{"formula": "TaNb2Au6", "sg": "R-3m", "xc": "PET-MAD-S 1.6 (machine-learned potential)", "cell volume (hexagonal axes, Z = 3) [Å³]": 464.1}
{"formula": "MgHgMn2Te4", "sg": "R3m", "xc": "hybrid DFT (HSE06)", "remark": "not the ground state", "unit cell volume (hexagonal axes, 24 atoms) [Å³]": 809.9}
{"formula": "VMnFeGa", "sg": "P-43m", "xc": "DFT (r2SCAN)", "remark": "doubtful: the run may have ended in a false, metastable or unconverged electronic or spin state", "cell volume V [Å³]": 213.6, "number of atoms in the cell": 16, "volume per atom [Å³]": 13.35}
{"formula": "Ga3Al2P4Sb", "sg": "Imm2", "xc": "PET-OMat-S (machine-learned potential)", "unit cell volume (20 atoms) [Å³]": 450.4}
{"formula": "La4Ni5Cu2", "sg": "P2/m", "xc": "DFT (r2SCAN)", "volume of the conventional unit cell (11 atoms) [Å³]": 217.0, "volume per atom [Å³]": 19.73}
{"formula": "B19 TiPd", "sg": "Pmma", "xc": "PET-OMat-S (machine-learned potential)", "unit cell volume (4 atoms) [Å³]": 62.79}
{"formula": "SrTaO2N", "sg": "Pmc2_1", "xc": "r2SCANh", "unit cell volume [Å³]": 262.2, "number of formula units Z": 4}
{"formula": "half-Heusler HfNiSn", "xc": "DFT (r2SCAN)", "unit cell volume (Z = 4) [Å³]": 223.7}
{"formula": "CsNaMg2SbAs", "sg": "Imm2", "xc": "optPBE-vdW", "conventional cell volume (24 atoms) [Å³]": 775.4}
{"formula": "Sr2GaGe", "sg": "Amm2", "xc": "DFT (r2SCAN)", "volume of the conventional unit cell [Å³]": 238.9, "number of atoms in the cell": 8}
{"formula": "CuGeP2", "sg": "I-42d", "xc": "hybrid DFT (HSE06)", "cell volume (Z = 4) [Å³]": 299.9}
{"formula": "Co3Ge2Te2", "sg": "R-3m", "xc": "MACE-MPA-0 (machine-learned potential)", "remark": "doubtful: it relaxed to a cell whose proportions differ from the given one's by over 8%", "unit cell volume (hexagonal axes, 21 atoms) [Å³]": 366.0, "volume per atom [Å³]": 17.43}
{"formula": "Mn5Fe2Ni3", "sg": "P4/mmm", "xc": "MEAM (force field)", "conventional cell volume (Z = 1) [Å³]": 118.2, "volume per atom [Å³]": 11.82}
{"formula": "Ba2Fe3O5", "sg": "P2/m", "xc": "PBE+U", "volume of the conventional unit cell (10 atoms) [Å³]": 161.9}
{"formula": "Ni2Ge", "sg": "P-62m", "xc": "DFT (PBEsol)", "unit-cell volume (Z = 3) [Å³]": 104.0}
{"formula": "Hf2Ge2SeS", "sg": "P4mm", "xc": "DFT (PBEsol)", "cell volume V (6 atoms) [Å³]": 105.9}
{"formula": "CuAuI4", "sg": "C2/c", "xc": "r2SCAN+rVV10", "unit cell volume (24 atoms) [Å³]": 801.6, "volume per atom [Å³]": 33.40}
{"formula": "Mg2Pd3Zn4", "sg": "C2/m", "xc": "DFT (r2SCAN)", "unit cell volume [Å³]": 266.4, "number of formula units Z": 2}
{"formula": "In2SSe2", "sg": "Imm2", "xc": "DFT (r2SCAN)", "unit cell volume [Å³]": 290.1, "number of formula units Z": 2}
{"formula": "KSi3As3", "sg": "Pbam", "xc": "DFT (r2SCAN)", "volume of the conventional unit cell [Å³]": 715.7, "number of atoms in the cell": 28}
{"formula": "ZrSi2", "sg": "P2_1/m", "xc": "HISS+SOC", "unit cell volume (Z = 2) [Å³]": 98.59}
{"formula": "CdZnSeTe", "sg": "P3m1", "xc": "PET-OMat-S (machine-learned potential)", "unit cell volume [Å³]": 119.3, "number of formula units Z": 1, "volume per atom [Å³]": 29.82}
{"formula": "La2CoAg3Si4", "sg": "C222", "xc": "DFT (r2SCAN)", "remark": "not the ground state", "cell volume V [Å³]": 378.7, "number of formula units Z": 2}
{"formula": "YNi4Sn", "sg": "Cmmm", "xc": "DFT (r2SCAN)", "unit cell volume [Å³]": 179.9, "number of atoms in the cell": 12}